Q: What does r2SCAN give for Al<sub>2</sub>MgTeO<sub>6</sub> (C2/c) (temp. 300 K)?
A: The lattice thermal conductivity is 9.4 W/(m K), the isotopically pure lattice thermal conductivity is 9.5 W/(m K), the lattice thermal conductivity in 100 nm grains is 5.6 W/(m K), the lattice thermal diffusivity is 3.7 mm²/s, the isochoric heat capacity is 2.54 MJ/(m³ K) and the heat capacity weighted anharmonic linewidth percent of frequency is 1.4.